Calculated properties

Zn2PbAs3 in Cm
functional: r2SCAN
unit cell volume: 299.0 Å³
number of atoms in the cell: 12

MgTi4C3N2 in R-3m
functional: PBEsol
conventional cell volume (hexagonal axes): 294.6 Å³
number of formula units Z: 3

SrAl2Sb2 in R-3m
functional: r2SCAN+rVV10
unit-cell volume (hexagonal axes): 446.7 Å³
number of formula units Z: 3

Ag2PdSn in Pm
functional: SevenNet-l3i5 (machine-learned potential)
unit cell volume (8 atoms): 146.2 Å³
volume per atom: 18.27 Å³

Ac3MoO6Cl3 in P6_3/m
functional: r2SCAN
cell volume: 452.4 Å³
number of atoms in the cell: 26

Y3Pt7Cu2 in R-3m
functional: r2SCAN
cell volume (hexagonal axes): 636.5 Å³
number of atoms in the cell: 36

ScNi5Zn7 in Imm2
functional: r2SCAN
cell volume: 340.1 Å³
number of atoms in the cell: 26
volume per atom: 13.08 Å³

beta-GaN
functional: PBEsol
unit cell volume: 90.92 Å³
number of atoms in the cell: 8